First-principles data

Formula  Space group  Method  Result
tetragonal Mg9In2Ga  P4/mmm, tetragonal  r²SCAN  states at the Fermi level per eV per atom of its element (In 5s) 0.066; states at the Fermi level per eV per atom of its element (In 5p) 0.70; states at the Fermi level per eV per atom of its element (Ga 4s) 0.055; states at the Fermi level per eV per atom of its element (Ga 4p) 0.72
Ca2Sc3Ge4  Pnma  r²SCAN  states at the Fermi level per eV per atom of its element (Ca 3d) 0.27; states at the Fermi level per eV per atom of its element (Sc 3d) 0.79; states at the Fermi level per eV per atom of its element (Ge 4s) 0.020; states at the Fermi level per eV per atom of its element (Ge 4p) 0.24